{"formula": "K₃BaBi₄O₁₂", "sg": "Im3̄m, cubic", "xc": "r²SCAN+rVV10", "transparency bandwidth above the lowest plasmon energy [eV]": 0.08, "hyperbolic window width ΔE [eV]": 0.00, "CIELAB chroma C*_ab": 6, "color coordinate L*": 40, "color coordinate a*": -1, "b* component in CIE L*a*b* color space": -6}
{"formula": "SmCuSn", "sg": "P6₃mc, hexagonal", "xc": "r²SCAN", "electronic density of states N(E_F) with SO coupling [per eV per atom]": 0.13}